Simulation summary

When U2SbN2 (I4/mmm) is calculated with r²SCAN, the unit-cell volume (Z = 2) is 188.2 Å³.

We ran r²SCAN on Pt2AgSe4 (P2/m, no. 10) and found that its volume of the conventional unit cell (14 atoms) is 312.9 Å³ and its volume per atom is 22.35 Å³.

We ran PBE on TaVO4 (P-4m2, no. 115) and found that its cell volume is 61.31 Å³ and its number of atoms in the cell is 6.

When Pd8Lu3Sb4 (Fm-3m, no. 225) is calculated with r²SCAN, the unit cell volume is 2238 Å³ and the number of formula units Z is 8.

When Fe9Al2Ge (P-3m1) is calculated with PBEsol, the unit cell volume is 139.7 Å³ and the number of formula units Z is 1.

When V4Zr3HfGe4 (I4mm, no. 107) is calculated with HSE06, the volume of the conventional unit cell is 398.2 Å³ and the number of formula units Z is 2.

We ran HISS on CdPt2Sc (Fmmm, no. 69) and found that its unit-cell volume (Z = 4) is 269.9 Å³.

We ran rMS-RPBEl on MgGaZnTa (I-4m2, no. 119) and found that its cell volume is 132.3 Å³ and its number of atoms in the cell is 8.

We ran r²SCAN+rVV10 on ScTl2P2S7 (C2, no. 5) and found that its unit cell volume is 1154 Å³ and its number of formula units Z is 4.

When Ta2LaO5N (P4/mmm, no. 123) is calculated with r²SCAN, the unit-cell volume is 125.3 Å³ and the number of formula units Z is 1.

When In2Pd2Co2Zr3Sb (I-4m2, no. 119) is calculated with BEEF-vdW, the unit cell volume is 394.8 Å³ and the number of atoms in the cell is 20.

We ran LDA on HgPb2S2I2 (C2/m, no. 12) and found that its unit cell volume is 422.1 Å³ and its number of formula units Z is 2.

When AlInPSb (P3m1, no. 156) is calculated with PET-OMat-S (machine-learned potential), the unit cell volume is 336.0 Å³, the number of formula units Z is 3 and the volume per atom is 28.00 Å³.

We ran LDA on In4GaP4Bi (Imm2, no. 44) and found that its cell volume is 516.4 Å³ and its number of atoms in the cell is 20.

We ran SG4 on GaIn5P4Sb2 (C222, no. 21) and found that its volume of the conventional unit cell is 649.1 Å³ and its number of atoms in the cell is 24.

We ran PET-OMAD-S (machine-learned potential) on AlBN2 (P3m1, no. 156) and found that its unit cell volume is 65.42 Å³, its number of formula units Z is 2 and its volume per atom is 8.178 Å³.

We ran PBE on NaGeP (P6_3mc, no. 186) and found that its volume of the unit cell (6 atoms) is 135.8 Å³.

We ran PBEsol on ZnSr4 (I4/m, no. 87) and found that its cell volume (10 atoms) is 416.3 Å³.

We ran r²SCAN on Al3GaGd (I4mm, no. 107) and found that its unit cell volume is 194.7 Å³, its number of formula units Z is 2 and its volume per atom is 19.47 Å³.

We ran r²SCAN+rVV10 on Ti2MoSiC4 (P3m1, no. 156) and found that its cell volume is 98.03 Å³ and its number of formula units Z is 1.

When CoAlB2O6 (P2/c, no. 13) is calculated with r²SCAN, the cell volume is 157.4 Å³, the number of formula units Z is 2 and the volume per atom is 7.870 Å³.

We ran PBEsol on TaNbP2 (P-6m2) and found that its volume of the conventional unit cell is 62.90 Å³, its number of formula units Z is 1 and its volume per atom is 15.73 Å³.

We ran MACE-MPA-0 (machine-learned potential) on Ta3Ca2O8 (C2/m, no. 12) and found that its cell volume V is 347.7 Å³ and its number of formula units Z is 2.

We ran r²SCAN+D3(BJ) on CH4N2Se (P2_12_12, no. 18) and found that its cell volume V (16 atoms) is 187.0 Å³.